{"compound": "B2NP", "space_group": "P-6m2", "method": "rev-vdW-DF2", "conventional cell volume [Å³]": 49.08, "number of formula units Z": 1, "volume per atom [Å³]": 12.27}
{"compound": "Pd2ZrSn", "space_group": "Fm-3m", "method": "GGA-PBE", "unit-cell volume [Å³]": 292.3, "number of formula units Z": 4}
{"compound": "KLi2Sb", "space_group": "Fm-3m", "method": "HSE12", "cell volume V [Å³]": 369.1, "number of atoms in the cell": 16}
{"compound": "Ti2N2S", "space_group": "Cmc2_1", "method": "MACE-MPA-0 (machine-learned potential)", "cell volume (Z = 4) [Å³]": 369.7, "volume per atom [Å³]": 18.48}